First-principles data

Calculations on Sc2GeSe4 (Fd-3m) with r2SCAN+rVV10 and r2SCAN yield a conduction-band Fröhlich electron–phonon coupling constant of 0.471, a binding energy of the electron polaron of 15 meV, a polaron effective mass m*_p (electron) of 0.68 m_e, a hole–LO-phonon Fröhlich coupling α_h of 0.402, a binding energy of the hole polaron of 13 meV and a m* (hole polaron) of 0.51 m_e.
With r2SCAN meta-GGA, we obtain for Hf(SO4)2 (Pnma) a conduction-band Fröhlich electron–phonon coupling constant of 4.65, a binding energy of the electron polaron of 334 meV and an averaged LO-phonon energy E_LO of 67 meV.
Calculations on BaSn(AsO4)2 (C2/m) with r2SCAN meta-GGA yield a conduction-band Fröhlich electron–phonon coupling constant of 3.47, a binding energy of the electron polaron of 135 meV, a polaron effective mass m*_p (electron) of 1.0 m_e, a hole–LO-phonon Fröhlich coupling α_h of 8.26 and an averaged LO-phonon energy E_LO of 37 meV.
With r2SCAN meta-GGA, we obtain for stannite-type Ag2ZnSnS4 a conduction-band Fröhlich electron–phonon coupling constant of 0.326, a binding energy of the electron polaron of 11 meV, a polaron effective mass m*_p (electron) of 0.16 m_e, a hole–LO-phonon Fröhlich coupling α_h of 0.727, a binding energy of the hole polaron of 25 meV and a m* (hole polaron) of 0.93 m_e.
With r2SCAN+rVV10 and r2SCAN, we obtain for SeS (P212121) a conduction-band Fröhlich electron–phonon coupling constant of 0.315, a binding energy of the electron polaron of 5.1 meV, a polaron effective mass m*_p (electron) of 1.0 m_e, a hole–LO-phonon Fröhlich coupling α_h of 0.401, a binding energy of the hole polaron of 6.7 meV and an averaged LO-phonon energy E_LO of 16 meV.
With r2SCAN meta-GGA, we obtain for CaMg2(PO4)2 (P-3) a conduction-band Fröhlich electron–phonon coupling constant of 3.19, a binding energy of the electron polaron of 186 meV, a polaron effective mass m*_p (electron) of 1.0 m_e and an averaged LO-phonon energy E_LO of 56 meV.
With r2SCAN meta-GGA, we obtain for Sr2Bi2O5 (P21/c) a conduction-band Fröhlich electron–phonon coupling constant of 3.10, a binding energy of the electron polaron of 151 meV, a polaron effective mass m*_p (electron) of 1.9 m_e, a hole–LO-phonon Fröhlich coupling α_h of 3.25, a binding energy of the hole polaron of 160 meV and a m* (hole polaron) of 2.3 m_e.
Calculations on Hf3SiO8 (P-43m) with r2SCAN meta-GGA yield a conduction-band Fröhlich electron–phonon coupling constant of 3.47, a binding energy of the electron polaron of 271 meV, a polaron effective mass m*_p (electron) of 4.5 m_e, a hole–LO-phonon Fröhlich coupling α_h of 5.49, a binding energy of the hole polaron of 444 meV and an averaged LO-phonon energy E_LO of 74 meV.
Calculations on SrMg3TiN4 (Cm) with r2SCAN meta-GGA yield a conduction-band Fröhlich electron–phonon coupling constant of 2.31, a binding energy of the electron polaron of 132 meV, a polaron effective mass m*_p (electron) of 2.2 m_e and an averaged LO-phonon energy E_LO of 55 meV.
Calculations on K3NaTh2O6 (C2/c) with r2SCAN meta-GGA yield a conduction-band Fröhlich electron–phonon coupling constant of 2.57, a binding energy of the electron polaron of 152 meV, a polaron effective mass m*_p (electron) of 0.82 m_e, a hole–LO-phonon Fröhlich coupling α_h of 9.12 and an averaged LO-phonon energy E_LO of 57 meV.
Calculations on Y2(CO3)3 (I213) with r2SCAN meta-GGA yield a conduction-band Fröhlich electron–phonon coupling constant of 11.0, a hole–LO-phonon Fröhlich coupling α_h of 8.24 and an averaged LO-phonon energy E_LO of 55 meV.
With r2SCAN meta-GGA, we obtain for KCuC2 (P42/mmc) a conduction-band Fröhlich electron–phonon coupling constant of 1.94, a binding energy of the electron polaron of 35 meV, a polaron effective mass m*_p (electron) of 0.56 m_e and an averaged LO-phonon energy E_LO of 18 meV.